Calculated properties

* Ga6AsSb5 (space group Pmm2, No. 25): PET-OMat-S (machine-learned potential) cell volume V 347.0 Å³, number of formula units Z 1
* Sn2Zn5Se2Te5 (space group R3m): DFT (r2SCAN) cell volume V (hexagonal axes) 1294 Å³, number of formula units Z 3
* BiSbTe3 (space group Cm, No. 8): PBE+D3(BJ) cell volume V 976.9 Å³, number of formula units Z 6
* KInH3 (space group Pm-3m): DFT (r2SCAN) cell volume V (Z = 1) 75.00 Å³, volume per atom 15.00 Å³
* dicesium oxide (space group Pnma, No. 62): SevenNet-l3i5+D3(BJ) (machine-learned potential) cell volume V (Z = 4) 377.4 Å³
* K2NiF4-type La2NiO4: DFT (r2SCAN) (remark: not the ground state) cell volume V (Z = 2) 188.4 Å³
* K3Nd4InTe8 (space group R-3m): r²SCAN+rVV10 cell volume V (hexagonal axes, 48 atoms) 1749 Å³
* GdPt2Au2 (space group Cmmm, No. 65): DFT (r2SCAN) cell volume V 361.8 Å³, number of atoms in the cell 20
* Zn16Si16N31H (space group P1): r²SCANh cell volume V (Z = 1) 657.3 Å³, volume per atom 10.27 Å³
* tin(II) tungstate (space group I41md, No. 109): CHGNet 0.3.0 (machine-learned potential) cell volume V 302.5 Å³, number of atoms in the cell 24
* VWRh4 (space group P2/m, No. 10): PET-MAD-S 1.6 (machine-learned potential) cell volume V (Z = 1) 84.17 Å³
* Np2PuS6 (space group Immm, No. 71): DFT (r2SCAN) cell volume V 410.0 Å³, number of formula units Z 2
* Zr2SnS2Se4 (space group P3m1): r²SCAN+D3(BJ) cell volume V 222.4 Å³, number of formula units Z 1
* Ti2CuNi3Al2 (space group P-4m2, No. 115): EAM (force field) cell volume V 112.4 Å³, number of atoms in the cell 8
* Sc6PtSe2 (space group P-62m, No. 189): DFT (r2SCAN) cell volume V (Z = 1) 181.8 Å³, volume per atom 20.20 Å³
* K2YTe2F (space group Cmmm, No. 65): MACE-MPA-0 (machine-learned potential) cell volume V (Z = 2) 390.4 Å³
* ZrMoWO8 (space group Cm): DFT-PBEsol (remark: doubtful) cell volume V (Z = 2) 366.0 Å³, volume per atom 16.64 Å³
* silver bismuth ditelluride (space group P3m1, No. 156): r²SCAN+rVV10 cell volume V 129.8 Å³, number of atoms in the cell 4
* Rb2AgNbSe4 (space group Fddd, No. 70): r²SCAN+rVV10 cell volume V (Z = 8) 2021 Å³
* SnPo (space group P213, No. 198): DFT (r2SCAN) cell volume V 2327 Å³, number of formula units Z 32
* Ta8HfVB12 (space group C2/m, No. 12): SevenNet-0 (machine-learned potential) cell volume V (Z = 2) 475.1 Å³
* MgZn5S6 (space group Pmm2): DFT-PBE cell volume V (12 atoms) 250.0 Å³
* AuSb4 (space group Ccce, No. 68): DFT-PBE cell volume V 550.4 Å³, number of formula units Z 4
* Na5Cu3Ti4O12 (space group C2/m, No. 12): r²SCANh cell volume V 541.0 Å³, number of atoms in the cell 48